DFT results

Crystal  Symmetry  Method  Theoretical Eg^dir [eV]
Ca1 O4 Sr3  Pm-3m, #221  PBEsol  3.211